Cr2CuAgSbS6 (C2) / r2SCAN+rVV10 / cell volume V 477.4 Å³ / number of formula units Z 2
BiYO$_{3}$ (R3c, No. 161) / MACE-MPA-0 (machine-learned potential) / unit-cell volume (hexagonal axes, 30 atoms) 488.3 Å³ / volume per atom 16.28 Å³
WNBr$_{3}$ (P$\bar{1}$, No. 2) / r2SCAN+rVV10 / volume of the conventional unit cell 552.2 Å³ / number of formula units Z 4 / volume per atom 27.61 Å³
Ta$_{5}$ZrC$_{5}$ (C2/m, No. 12) / DFT-r2SCAN / unit cell volume 269.1 Å³ / number of formula units Z 2
MgKAs (P4/nmm, No. 129) / DFT (LDA) / volume of the unit cell 152.2 Å³ / number of atoms in the cell 6
Au4CuBi4 (I-42m) / DFT-HSE06 / cell volume (Z = 2) 434.6 Å³ / volume per atom 24.14 Å³
calcite-type AlBO$_{3}$ (R$\bar{3}$c, No. 167) / MACE-MPA-0 (machine-learned potential) / cell volume (hexagonal axes, 30 atoms) 247.5 Å³
Dy2NiAs2 (P63/mmc) / DFT-r2SCAN / unit-cell volume (Z = 2) 204.3 Å³
ReIr (P-6m2) / DFT-r2SCAN / volume of the unit cell 28.66 Å³ / number of formula units Z 1
CuErBaTe$_{2}$Se (Cmcm, No. 63) / r2SCAN+rVV10 / unit-cell volume (24 atoms) 678.2 Å³
SnCdCu$_{2}$Se$_{3}$Te (Cm, No. 8) / PET-OMAD-S+D3(BJ) (machine-learned potential) / volume of the unit cell 390.3 Å³ / number of atoms in the cell 16
PbSe (Cmcm, No. 63) / r2SCAN+rVV10 / volume of the conventional unit cell (Z = 4) 227.4 Å³
rock-salt CsH / DFT-PBEsol / unit cell volume 244.6 Å³ / number of atoms in the cell 8
Ge2SSe (I41/amd) / BEEF-vdW / volume of the conventional unit cell 354.9 Å³ / number of atoms in the cell 16 / volume per atom 22.18 Å³
NbBiSr$_{2}$O$_{6}$ (Pmm2, No. 25) / SevenNet-0 (machine-learned potential) / unit cell volume 176.0 Å³ / number of atoms in the cell 10
AlW$_{2}$C (P$\bar{6}$m2, No. 187) / DFT-r2SCAN / volume of the unit cell 52.32 Å³ / number of atoms in the cell 4